r2SCAN+rVV10 run on Al4SnSe7 (space group No. 31) finished: energy above the convex hull = 19 meV/atom, cohesive energy (E_coh) = 4.01 eV/atom, density = 4.05 g/cc, E_form (SOC) = -0.894 eV/atom
r2SCAN+rVV10 run on K3Tb2ScS6 (space group No. 12) (remark: 4f levels left out) finished: energy above the convex hull = 9 meV/atom, density = 3.77 g/cc
DFT-r2SCAN run on K3LuIr2O9 (space group No. 194) finished: energy above the convex hull = 0.0 meV/atom, cohesive energy (E_coh) = 4.82 eV/atom, density = 6.36 g/cc, E_form (SOC) = -1.714 eV/atom
DFT-r2SCAN run on AgGaO2 (space group No. 160) finished: energy above the convex hull = 81 meV/atom, cohesive energy (E_coh) = 4.19 eV/atom, density = 7.50 g/cc
r2SCAN+rVV10 run on CsKSiTeS2 (space group No. 12) finished: energy above the convex hull = 12 meV/atom, cohesive energy (E_coh) = 3.68 eV/atom, density = 3.27 g/cc, E_form (SOC) = -1.151 eV/atom
r2SCAN+U run on AgCu6VMo5O24 (space group No. 1) finished: energy above the convex hull = 12 meV/atom, density = 4.50 g/cc
DFT-r2SCAN run on Co3S4 (space group Fd-3m) finished: energy above the convex hull = 0.0 meV/atom, cohesive energy (E_coh) = 4.25 eV/atom, density = 4.81 g/cc; vs experiment: density 4.877 g/cm³ (linnaeite, 298 K, X-ray cell volume)
r2SCAN+rVV10 run on Tl2GeIBr3 (space group No. 107) finished: energy above the convex hull = 45 meV/atom, cohesive energy (E_coh) = 2.80 eV/atom, density = 5.77 g/cc, E_form (SOC) = -0.646 eV/atom
DFT-r2SCAN run on BaHI3O9 (space group No. 14) finished: energy above the convex hull = 0.0 meV/atom, cohesive energy (E_coh) = 3.31 eV/atom, density = 5.08 g/cc, E_form (SOC) = -0.888 eV/atom
r2SCAN+rVV10 run on C28H30N4O14S2 (space group No. 2) finished: energy above the convex hull = 189 meV/atom, cohesive energy (E_coh) = 4.92 eV/atom, density = 1.62 g/cc
r2SCAN+rVV10 run on C13H7F4N (space group No. 4) finished: energy above the convex hull = 361 meV/atom, cohesive energy (E_coh) = 5.29 eV/atom, density = 1.68 g/cc
DFT-r2SCAN run on 6H hexagonal perovskite Ba3SrTa2O9 finished: energy above the convex hull = 0.0 meV/atom, cohesive energy (E_coh) = 6.57 eV/atom, density = 6.74 g/cc, E_form (SOC) = -3.274 eV/atom
r2SCAN+U run on Fe2PaF11 (space group No. 72) finished: energy above the convex hull = 91 meV/atom, density = 4.91 g/cc, E_form (SOC) = -3.158 eV/atom
r2SCAN+rVV10 run on Li2PbI4 (space group No. 12) finished: energy above the convex hull = 27 meV/atom, cohesive energy (E_coh) = 2.80 eV/atom, density = 4.97 g/cc, E_form (SOC) = -1.020 eV/atom
DFT-r2SCAN run on CsScO2 (space group No. 122) finished: energy above the convex hull = 0.0 meV/atom, cohesive energy (E_coh) = 5.51 eV/atom, density = 4.21 g/cc
DFT-r2SCAN run on β-BaP2O6 finished: energy above the convex hull = 0.0 meV/atom, cohesive energy (E_coh) = 5.61 eV/atom, density = 3.88 g/cc; vs experiment: BaP2O6 (amorphous): density 3.66 g/cm³ (melt-quenched glass)
DFT-r2SCAN run on RbUPuO6 (space group No. 12) finished: energy above the convex hull = 80 meV/atom, cohesive energy (E_coh) = 5.93 eV/atom, density = 6.38 g/cc, E_form (SOC) = -3.055 eV/atom
DFT-r2SCAN run on KCu3O2(AsO4)2 (space group No. 12) finished: energy above the convex hull = 104 meV/atom, cohesive energy (E_coh) = 3.93 eV/atom, density = 4.25 g/cc
DFT-r2SCAN run on Sr3InRhO6 (space group No. 167) finished: energy above the convex hull = 0.0 meV/atom, cohesive energy (E_coh) = 5.13 eV/atom, density = 6.26 g/cc
r2SCAN+U run on Na2CuZnF6 (space group No. 14) finished: energy above the convex hull = 9 meV/atom, density = 4.16 g/cc
r2SCAN+rVV10 run on C16H10Br12 (space group No. 2) finished: energy above the convex hull = 183 meV/atom, cohesive energy (E_coh) = 4.28 eV/atom, density = 3.05 g/cc
r2SCAN+U+rVV10 run on K3AgCu2Cl8 (space group C2/m) finished: energy above the convex hull = 70 meV/atom, density = 2.87 g/cc
r2SCAN+U run on Rb2TlNi2F7 (space group No. 139) finished: energy above the convex hull = 17 meV/atom, density = 5.67 g/cc, E_form (SOC) = -2.490 eV/atom
r2SCAN+rVV10 run on C16H38Cl2CuN6O8 (space group No. 2) finished: energy above the convex hull = 391 meV/atom, cohesive energy (E_coh) = 3.99 eV/atom, density = 1.64 g/cc